Task: estimate the r2SCAN+rVV10 result for Cd₂AlCl₅ in P1.
Answer: unit cell volume 211.2 Å³, number of atoms in the cell 8 and volume per atom 26.40 Å³

Task: estimate the PET-OMAD-S (machine-learned potential) result for In₃Ga₂BN₆ in P3m1.
Answer: cell volume V 150.4 Å³ and number of atoms in the cell 12

Q: What does optB86b-vdW give for TaGe in Fm-3m?
A: The unit cell volume is 144.5 Å³ and the number of formula units Z is 4.

Q: What does r2SCAN+D3(BJ) give for C₁₆H₄F₆P₂O₂ in P-1?
A: The unit-cell volume (30 atoms) is 353.6 Å³.

Q: What does DFT-r2SCAN give for Co3GaAl2 in P4/mmm?
A: The volume of the conventional unit cell is 67.89 Å³ and the number of formula units Z is 1.

Q: What does DFT-PBEsol give for MgYNO in P4/mmm?
A: The volume of the conventional unit cell (Z = 1) is 50.02 Å³ and the volume per atom is 12.50 Å³.

Task: estimate the DFT-r2SCAN result for SnSi₂Ge₂ in Cm.
Answer: cell volume 475.5 Å³ and number of atoms in the cell 20

Task: estimate the r2SCAN+rVV10 result for MgAl₂Se₄ in R-3m.
Answer: unit cell volume (hexagonal axes, 21 atoms) 502.9 Å³

Task: estimate the DFT-r2SCAN result for Li2SnGeS4 in Cm.
Answer: cell volume V 346.9 Å³, number of atoms in the cell 16 and volume per atom 21.68 Å³

Task: estimate the EAM (force field) result for δ-Pd₂Al₃.
Answer: unit cell volume 88.53 Å³ and number of atoms in the cell 5

Task: estimate the MACE-MPA-0 (machine-learned potential) result for Pb₄SnSe₂Te₃ in R3m.
Answer: cell volume (hexagonal axes) 982.3 Å³, number of atoms in the cell 30 and volume per atom 32.74 Å³

Task: estimate the DFT-HSE06 result for CsLuS₂ in R-3m.
Answer: cell volume V (hexagonal axes) 336.1 Å³ and number of atoms in the cell 12